Simulation summary

Crystal & Symmetry & Theory & Highest polar longitudinal frequency [cm-1] \\
\hline
cubic CsCaBr$_{3}$ & - & r2SCAN and r2SCAN+rVV10 & 258 \\
Ba2MgSi2O7 & P-421m & r2SCAN meta-GGA & 1054 \\
SrCuMgF$_{6}$ & No. 163 & r2SCAN and HSE06 & 535 \\
YWO$_{4}$ & No. 65 & r2SCAN+U and HSE06 & 859 \\
VSiO(PO4)2 & P4/ncc & r2SCAN+U and HSE06 & 1335 \\
BaAg$_{2}$GeSe$_{2}$S$_{2}$ & No. 5 & r2SCAN and r2SCAN+rVV10 & 398 \\
In$_{2}$SiTe & No. 122 & r2SCAN and r2SCAN+rVV10 & 367 \\
Mn$_{3}$SiS$_{2}$F$_{6}$ & No. 5 & r2SCAN+U and HSE06 & 798 \\